Simulation summary

PBE gives monoclinic Cs₃VCl₆ [No. 14] a net magnetic moment of 0.00 μB per formula unit. PBE predicts that monoclinic Tb₄Nb₂O₁₁ [No. 8] (remark: 4f moments left out) has a net magnetic moment of 0.00 μB per formula unit. r²SCAN+rVV10 predicts that Pb2Sb2Te4S [P-3m1] has a net magnetic moment of 0.00 μB per formula unit. r2SCAN gives orthorhombic RbZrTi₄NbSi₁₀As₂ [No. 25] a net magnetic moment of 0.00 μB per formula unit. r2SCAN predicts that tetragonal Na₇VO₆ [No. 134] has a net magnetic moment of 0.00 μB per formula unit. r²SCAN+rVV10 predicts that tetragonal CuGaSiSe₄ [No. 82] has a net magnetic moment of 0.00 μB per formula unit. HSE06+D3 gives chalcopyrite-type LiPN₂ a net magnetic moment of 0.00 μB per formula unit. r2SCAN gives tetragonal Ca₂Pb₇F₁₈ [No. 136] a net magnetic moment of 0.00 μB per formula unit. r2SCAN gives trigonal CoPt₂O₆ [No. 162] (remark: other calculations of this phase find no net moment) a net magnetic moment of 5.00 μB per formula unit. r²SCAN+SOC predicts that MnCo3 [R-3m] (remark: doubtful: the result may owe much to the strain of another method's geometry) has a net magnetic moment of 8.24 μB per formula unit. HSE06 gives cubic CoFe₇ [No. 225] (remark: doubtful; another spin order may be lower) a net magnetic moment of 23.39 μB per formula unit. PBE predicts that rhombohedral FeCo₃NiAl₃ [No. 166] has a net magnetic moment of 5.37 μB per formula unit. r2SCAN predicts that tetragonal Sr₂LaF₇ [No. 79] has a net magnetic moment of 0.00 μB per formula unit. r2SCAN predicts that CsBa2InPa2O9 [P-3m1] has a net magnetic moment of 0.00 μB per formula unit. HSE06 predicts that BaNb2O3(PO4)2 [R-3c] has a net magnetic moment of 0.00 μB per formula unit. vdW-DF-cx predicts that orthorhombic TaTe₅ [No. 63] has a net magnetic moment of 0.00 μB per formula unit. HSE06 gives rhombohedral MnCr₂SnO₆ [No. 146] a net magnetic moment of 1.0 μB per formula unit. r²SCAN+U predicts that monoclinic MnB₂O₄ [No. 15] has a net magnetic moment of 0.00 μB per formula unit. r²SCAN+rVV10 gives monoclinic W₂Te₃S [No. 8] a net magnetic moment of 0.00 μB per formula unit. r²SCAN+rVV10 gives orthorhombic SrNi₃B [No. 74] a net magnetic moment of 0.00 μB per formula unit. PBE+U predicts that tetragonal Ba₄Ti₂MnO₁₀ [No. 139] (remark: another spin order may be lower) has a net magnetic moment of 3.52 μB per formula unit. PBEsol predicts that FeCo4 [R-3m] has a net magnetic moment of 8.84 μB per formula unit. PBEsol gives hexagonal Ta₂AuAl₃ [No. 194] a net magnetic moment of 0.00 μB per formula unit. r2SCAN predicts that monoclinic LiBaB₃S₆ [No. 9] has a net magnetic moment of 0.00 μB per formula unit. r²SCAN+U predicts that orthorhombic Ra₂TiReO₆ [No. 35] has a net magnetic moment of 0.00 μB per formula unit. PBE predicts that VMnB [Fmmm] has a net magnetic moment of 0.29 μB per formula unit. r2SCAN gives tetragonal CsFe₂Bi₂ [No. 139] (remark: another spin order may be lower) a net magnetic moment of 5.39 μB per formula unit. r²SCAN+rVV10 gives monoclinic Tl₂Ag₂USe₄ [No. 12] a net magnetic moment of 2.00 μB per formula unit. r²SCAN+rVV10 predicts that 2H-NbSe₂ (remark: the magnetic order is undecided) has a net magnetic moment of 0.86 μB per formula unit. r²SCAN+rVV10 gives orthorhombic Cs₂LiAlSb₂ [No. 72] a net magnetic moment of 0.00 μB per formula unit. r2SCAN predicts that cubic PtCoZnGa [No. 216] (remark: not the ground state) has a net magnetic moment of 1.34 μB per formula unit. r²SCAN+rVV10 predicts that RbIn2NpI6 [R3] has a net magnetic moment of 4.0 μB per formula unit.